Calculated properties

- V2MnSi6 (C222): DFT-r2SCAN log moment slope with log volume 6.26, hydrostatic bulk modulus 181 GPa